{"formula": "SrMn4O8", "sg": "C2/m", "case": "neutral O vacancy, site 8j at 0.23 0.24 0.32, O-rich", "xc": "r2SCAN+U", "change in net magnetic moment [μB]": 2}
{"formula": "orthorhombic vanadium dioxide (VO2)", "sg": "Pmma", "case": "neutral O vacancy (Vac_{O}), 2e site (0.25, 0, 0.95), under O-rich conditions", "xc": "r2SCAN+U", "change in net magnetic moment [μB]": 2}
{"formula": "Mg2CdSe3", "sg": "Cc", "case": "neutral Mg vacancy, site 4a at 0 0.08 0, Mg-rich", "xc": "r2SCAN+rVV10", "change in net magnetic moment [μB]": 0.0}
{"formula": "junitoite (CaZn2Si2O7·H2O)", "case": "neutral Si vacancy (V_{Si}), Si-rich", "xc": "DFT (r2SCAN)", "change in net magnetic moment [μB]": 0.0}